First-principles data

According to r2SCAN+rVV10, triclinic CoTa2Se6 [P-1] has a volume scaling exponent of the magnetic moment of -0.01 and a modulus of hydrostatic compression of 30.5 GPa.

According to DFT (r2SCAN), tetragonal NiRh9Ir2 [P4/mmm] has a volume scaling exponent of the magnetic moment of 3.04 and a modulus of hydrostatic compression of 287 GPa.

According to DFT (r2SCAN), monoclinic Ba2CaIr3O12 [C2/m] has a volume scaling exponent of the magnetic moment of 0.50 and a modulus of hydrostatic compression of 85.3 GPa.

At the DFT (r2SCAN) level, orthorhombic Y2Ni3B6 [Cmmm] shows a volume scaling exponent of the magnetic moment of 4.07 and a modulus of hydrostatic compression of 195 GPa.

At the DFT (r2SCAN) level, MoPt2-type CrNi2 [Immm] shows a volume scaling exponent of the magnetic moment of 1.87 and a modulus of hydrostatic compression of 181 GPa.

According to DFT (r2SCAN), Ti5NbBi2 [I4/mmm] has a volume scaling exponent of the magnetic moment of 5.49 and a modulus of hydrostatic compression of 114 GPa.

At the DFT (r2SCAN) level, trigonal CaScRuO6 [P-31c] shows a volume scaling exponent of the magnetic moment of 0.27 and a modulus of hydrostatic compression of 90.3 GPa.

According to DFT (r2SCAN), tetragonal Ba9Ga4 [I4/m] has a volume scaling exponent of the magnetic moment of 6.86 and a modulus of hydrostatic compression of 16.4 GPa.

According to DFT (r2SCAN), orthorhombic Cr2B [Fddd] has a volume scaling exponent of the magnetic moment of 17.6 and a modulus of hydrostatic compression of 125 GPa.

At the DFT (r2SCAN) level, tetragonal MgCo2Al3 [P4/mmm] shows a volume scaling exponent of the magnetic moment of 1.16 and a modulus of hydrostatic compression of 103 GPa.

According to DFT (r2SCAN), TaMn2Pt9 [P4/mmm] has a volume scaling exponent of the magnetic moment of 0.38 and a modulus of hydrostatic compression of 241 GPa.

According to DFT (r2SCAN), tetragonal ScMnPd6 [P4/mmm] has a volume scaling exponent of the magnetic moment of 0.23 and a modulus of hydrostatic compression of 159 GPa.

According to DFT (r2SCAN), cubic Mn2CrSi [Fm-3m] has a volume scaling exponent of the magnetic moment of 1.09 and a modulus of hydrostatic compression of 74.7 GPa.

At the DFT (r2SCAN) level, tetragonal Ti3VCo4 [P4/mmm] shows a volume scaling exponent of the magnetic moment of 1.60 and a modulus of hydrostatic compression of 172 GPa.

At the DFT (r2SCAN) level, monoclinic LaCuF5 [C2/c] shows a volume scaling exponent of the magnetic moment of 0.06 and a modulus of hydrostatic compression of 61.0 GPa.

According to DFT (r2SCAN), HoMn4Al8 [I4/mmm] (remark: 4f moments left out) has a volume scaling exponent of the magnetic moment of 1.46 and a modulus of hydrostatic compression of 96.7 GPa.

At the DFT (r2SCAN) level, monoclinic La2RhSi2 [C2/m] shows a volume scaling exponent of the magnetic moment of 1.29 and a modulus of hydrostatic compression of 72.8 GPa.

At the DFT (r2SCAN) level, tetragonal Sc3TaCo4 [P4/mmm] shows a volume scaling exponent of the magnetic moment of 1.71 and a modulus of hydrostatic compression of 124 GPa.

According to DFT (r2SCAN), Nb2CoSi2 [C2/m] has a volume scaling exponent of the magnetic moment of 3.58 and a modulus of hydrostatic compression of 209 GPa.

According to DFT (r2SCAN), orthorhombic YFe4Si2 [Pnnm] has a volume scaling exponent of the magnetic moment of 0.85 and a modulus of hydrostatic compression of 133 GPa.

According to r2SCAN+U, monoclinic Sr5Ca3Mn7FeO24 [Cm] has a volume scaling exponent of the magnetic moment of 0.53 and a modulus of hydrostatic compression of 180 GPa.

According to DFT (r2SCAN), tetragonal Zr5Mn4Rh [P4/mmm] has a volume scaling exponent of the magnetic moment of 1.01 and a modulus of hydrostatic compression of 90.0 GPa.

According to DFT (r2SCAN), hexagonal Ca2CoGa3 [P63/mmc] has a volume scaling exponent of the magnetic moment of 2.34 and a modulus of hydrostatic compression of 61.8 GPa.

At the DFT (r2SCAN) level, La5Sn2C2 [Pbam] shows a volume scaling exponent of the magnetic moment of 1.02 and a modulus of hydrostatic compression of 51.4 GPa.